Calculated properties

compound; space group; method; result
Ba4GeN4; P-1, no. 2; r²SCAN; "second-order elastic constant C45 0.7 GPa; second-order elastic constant C46 1.8 GPa; second-order elastic constant C56 -0.2 GPa"
AgSr2Ge; P21/m, no. 11; r²SCAN; "second-order elastic constant C11 55.3 GPa; second-order elastic constant C12 20.3 GPa; second-order elastic constant C13 23.3 GPa; second-order elastic constant C22 78.3 GPa; second-order elastic constant C23 21.8 GPa; second-order elastic constant C33 53.6 GPa"
Sn2AgSe3; Immm, no. 71; r²SCAN; "second-order elastic constant C44 17.7 GPa; second-order elastic constant C55 26.8 GPa; second-order elastic constant C66 20.0 GPa"
InB3O6; Ibam; r²SCAN; "second-order elastic constant C44 66.0 GPa; second-order elastic constant C55 51.4 GPa; second-order elastic constant C66 32.3 GPa"
Ti4HfN; C2/c, no. 15; r²SCAN; "second-order elastic constant C44 93.2 GPa; second-order elastic constant C55 81.0 GPa; second-order elastic constant C66 63.8 GPa; second-order elastic constant C15 -3.4 GPa; second-order elastic constant C25 11.3 GPa; second-order elastic constant C35 -16.8 GPa"
Ta2HfSb; Cmcm, no. 63; r²SCAN; "second-order elastic constant C11 221 GPa; second-order elastic constant C12 107 GPa; second-order elastic constant C13 134 GPa; second-order elastic constant C22 286 GPa; second-order elastic constant C23 135 GPa; second-order elastic constant C33 216 GPa"
Ca2BiVO6; Cmc21; r²SCAN; "second-order elastic constant C44 34.9 GPa; second-order elastic constant C55 33.4 GPa; second-order elastic constant C66 13.6 GPa"
Mg2PtCu3; R-3m; r²SCAN; "second-order elastic constant C11 198 GPa; second-order elastic constant C12 82.7 GPa; second-order elastic constant C13 80.4 GPa; second-order elastic constant C33 234 GPa; second-order elastic constant C44 54.2 GPa; second-order elastic constant C14 15.7 GPa"
α-GeSe; -; r2SCAN+rVV10; "second-order elastic constant C44 39.5 GPa; second-order elastic constant C55 17.2 GPa; second-order elastic constant C66 16.6 GPa"
Mn3FeTe6; R3; r²SCAN; "second-order elastic constant C11 77.8 GPa; second-order elastic constant C12 31.3 GPa; second-order elastic constant C13 34.3 GPa; second-order elastic constant C33 62.0 GPa; second-order elastic constant C44 21.2 GPa; second-order elastic constant C14 -2.2 GPa"
Mg(H2PO4)2·2H2O; P21/c, no. 14; r2SCAN+rVV10; "second-order elastic constant C44 42.6 GPa; second-order elastic constant C55 27.0 GPa; second-order elastic constant C66 29.1 GPa; second-order elastic constant C15 -10.1 GPa; second-order elastic constant C25 -6.4 GPa; second-order elastic constant C35 -17.3 GPa"
Al3NbTi3; P63/m, no. 176; r²SCAN; "second-order elastic constant C11 235 GPa; second-order elastic constant C12 75.6 GPa; second-order elastic constant C13 82.9 GPa; second-order elastic constant C33 222 GPa; second-order elastic constant C44 67.2 GPa"
V2Ni2BaO8; R-3, no. 148; r2SCAN+U; "second-order elastic constant C11 185 GPa; second-order elastic constant C12 78.6 GPa; second-order elastic constant C13 47.8 GPa; second-order elastic constant C33 68.8 GPa; second-order elastic constant C44 49.9 GPa; second-order elastic constant C14 -8.6 GPa"
Au2ZrSc2; P4/mbm, no. 127; r²SCAN; "second-order elastic constant C11 149 GPa; second-order elastic constant C12 113 GPa; second-order elastic constant C13 86.9 GPa; second-order elastic constant C33 136 GPa; second-order elastic constant C44 47.5 GPa; second-order elastic constant C66 43.4 GPa"
Pd2Yb5; C2/c, no. 15; r²SCAN; "second-order elastic constant C11 63.5 GPa; second-order elastic constant C12 24.7 GPa; second-order elastic constant C13 33.4 GPa; second-order elastic constant C22 55.5 GPa; second-order elastic constant C23 34.9 GPa; second-order elastic constant C33 72.0 GPa"
kuramite SnCu3S4; -; r²SCAN; "second-order elastic constant C11 103 GPa; second-order elastic constant C12 70.1 GPa; second-order elastic constant C13 68.8 GPa; second-order elastic constant C33 106 GPa; second-order elastic constant C44 42.3 GPa; second-order elastic constant C66 41.9 GPa"
AlY3S6; Cmc21, no. 36; r²SCAN; "second-order elastic constant C11 140 GPa; second-order elastic constant C12 37.6 GPa; second-order elastic constant C13 44.6 GPa; second-order elastic constant C22 115 GPa; second-order elastic constant C23 36.0 GPa; second-order elastic constant C33 143 GPa"
Yb2Au; Pnma; r²SCAN; "second-order elastic constant C44 19.6 GPa; second-order elastic constant C55 13.7 GPa; second-order elastic constant C66 26.6 GPa"
Ir2Sr13; P-1, no. 2; r²SCAN; "second-order elastic constant C44 11.3 GPa; second-order elastic constant C55 8.8 GPa; second-order elastic constant C66 8.4 GPa; second-order elastic constant C14 0.4 GPa; second-order elastic constant C15 -2.3 GPa; second-order elastic constant C16 3.0 GPa"
CrAgO2F2; P21/m, no. 11; r2SCAN+U; "second-order elastic constant C44 18.8 GPa; second-order elastic constant C55 17.0 GPa; second-order elastic constant C66 31.8 GPa; second-order elastic constant C15 5.9 GPa; second-order elastic constant C25 6.1 GPa; second-order elastic constant C35 -14.6 GPa"
YPd3O6; Cmmm; r²SCAN; "second-order elastic constant C11 333 GPa; second-order elastic constant C12 166 GPa; second-order elastic constant C13 123 GPa; second-order elastic constant C22 326 GPa; second-order elastic constant C23 127 GPa; second-order elastic constant C33 281 GPa"
LaAgSnTe3; P21/m; r2SCAN+rVV10; "second-order elastic constant C11 54.0 GPa; second-order elastic constant C12 30.4 GPa; second-order elastic constant C13 26.3 GPa; second-order elastic constant C22 82.4 GPa; second-order elastic constant C23 23.7 GPa; second-order elastic constant C33 75.0 GPa"
Al2Zr5Hf; Pbam, no. 55; r²SCAN; "second-order elastic constant C11 201 GPa; second-order elastic constant C12 35.4 GPa; second-order elastic constant C13 77.2 GPa; second-order elastic constant C22 200 GPa; second-order elastic constant C23 76.9 GPa; second-order elastic constant C33 158 GPa"
Rh5CuIn6; P2/m; r²SCAN; "second-order elastic constant C11 243 GPa; second-order elastic constant C12 133 GPa; second-order elastic constant C13 91.9 GPa; second-order elastic constant C22 215 GPa; second-order elastic constant C23 127 GPa; second-order elastic constant C33 246 GPa"
IrNi4Sc5; P4/mmm, no. 123; r²SCAN; "second-order elastic constant C11 199 GPa; second-order elastic constant C12 88.7 GPa; second-order elastic constant C13 93.4 GPa; second-order elastic constant C33 193 GPa; second-order elastic constant C44 56.4 GPa; second-order elastic constant C66 55.8 GPa"
KTbMo2O8; Pbcn; r²SCAN; "second-order elastic constant C11 105 GPa; second-order elastic constant C12 20.9 GPa; second-order elastic constant C13 29.7 GPa; second-order elastic constant C22 32.3 GPa; second-order elastic constant C23 24.3 GPa; second-order elastic constant C33 73.6 GPa"
C5H10; P21/c, no. 14; r2SCAN+rVV10; "second-order elastic constant C11 16.4 GPa; second-order elastic constant C12 8.2 GPa; second-order elastic constant C13 4.8 GPa; second-order elastic constant C22 17.0 GPa; second-order elastic constant C23 3.8 GPa; second-order elastic constant C33 21.7 GPa"
V4SnS8; F-43m, no. 216; r2SCAN+U and PBEsol+U; "second-order elastic constant C11 88.7 GPa; second-order elastic constant C12 43.5 GPa; second-order elastic constant C13 35.6 GPa; second-order elastic constant C22 89.5 GPa; second-order elastic constant C23 38.5 GPa; second-order elastic constant C33 93.9 GPa"
Ga4Rh2Ru; I4/mmm, no. 139; r²SCAN; "second-order elastic constant C11 273 GPa; second-order elastic constant C12 129 GPa; second-order elastic constant C13 148 GPa; second-order elastic constant C33 228 GPa; second-order elastic constant C44 96.9 GPa; second-order elastic constant C66 88.7 GPa"
Co3Te4; C2/m; r²SCAN; "second-order elastic constant C44 52.7 GPa; second-order elastic constant C55 44.1 GPa; second-order elastic constant C66 37.2 GPa; second-order elastic constant C15 -11.2 GPa; second-order elastic constant C25 3.8 GPa; second-order elastic constant C35 -4.5 GPa"
CaTa2O11P2; C2/c, no. 15; r²SCAN; "second-order elastic constant C44 44.3 GPa; second-order elastic constant C55 57.6 GPa; second-order elastic constant C66 53.0 GPa; second-order elastic constant C15 -10.1 GPa; second-order elastic constant C25 -14.8 GPa; second-order elastic constant C35 -6.2 GPa"
Ru6Ti5Sc; Immm, no. 71; r²SCAN; "second-order elastic constant C11 350 GPa; second-order elastic constant C12 113 GPa; second-order elastic constant C13 182 GPa; second-order elastic constant C22 418 GPa; second-order elastic constant C23 112 GPa; second-order elastic constant C33 352 GPa"